When Sr2TaN3 (C2/c) is calculated with r2SCAN, the magnetic moment is 0.00 μB/formula unit.

When orthorhombic NiCN2 (nickel cyanamide) (Cmcm) is calculated with PBEsol, the magnetic moment is 0.00 μB/formula unit.

We ran r2SCAN+rVV10 on monoclinic GdIBr2 (C2/m) and found that its net magnetic moment is 0.00 μB per formula unit.

We ran r2SCAN on Nb2NiS5 (C2/m) and found that its net moment per formula unit is 0.00 μB.

We ran PBE0 on orthorhombic Al3O4F (Cmcm) and found that its total magnetic moment per formula unit is 0.00 μB.

When Y(BF4)3 (P3121) is calculated with r2SCAN, the M_tot per f.u. is 0.00 μB.

When monoclinic NaO2 (sodium hyperoxide) (C2/c) is calculated with HSE06+D3, the net magnetic moment is 0.00 μB/formula unit.

We ran r2SCAN+rVV10 on rhombohedral WBeN2 (R3m) and found that its total magnetic moment per formula unit is 0.00 μB.

When monoclinic GdSb17As6S36 (Pm) is calculated with r2SCAN+rVV10 (remark: the magnetic order is undecided), the total magnetic moment is 7.00 μB per formula unit.

When MnSn2S3 (Pnma) is calculated with r2SCAN+rVV10, the M_tot per f.u. is 0.00 μB.

We ran r2SCAN on tetragonal W2V2Ta (I4/mmm) and found that its net moment per formula unit is 0.00 μB.

We ran r2SCAN on hexagonal AgLa3GeS7 (P63) and found that its magnetic moment is 0.00 μB/formula unit.

We ran r2SCAN on RbCaH3 (Pm-3m) and found that its total spin moment is 0.00 μB/formula unit.

When KAuS2 (Cmcm) is calculated with r2SCAN, the magnetic moment is 0.00 μB per formula unit.

When orthorhombic GaMgCuTe3 (C2221) is calculated with r2SCAN+rVV10, the total spin moment is 0.00 μB/formula unit.

We ran PBE+U on AgNiF3 (Pm-3m) and found that its total spin moment per formula unit is 0.00 μB.

When orthorhombic FeMnMo2B3 (Cmcm) is calculated with r2SCAN, the magnetic moment per formula unit is 0.18 μB.

When Y4Mg3In14Sn3N24 (P3) is calculated with HSEsol, the magnetic moment is 0.00 μB/formula unit.

When tetragonal GeTe2 (germanium ditelluride) (I-42d) is calculated with r2SCAN+rVV10, the total magnetic moment is 0.00 μB per formula unit.

When triclinic MoSc3N4 (P-1) is calculated with HSE06, the total magnetic moment is 0.00 μB/formula unit.

When monoclinic InSc8Se6S6 (C2/m) is calculated with r2SCAN, the total spin moment per formula unit is 0.00 μB.

When tetragonal FeNi2LiO4 (I4/mmm) is calculated with r2SCAN, the net magnetic moment is 0.00 μB per formula unit.

When MnSn2 (I4/mcm) is calculated with LDA (remark: other calculations of this phase find no net moment), the total magnetic moment per formula unit is 1.96 μB.

We ran r2SCAN on orthorhombic AlGa3Mo8Ta4B16 (Pmmm) and found that its magnetic moment is 0.00 μB/formula unit.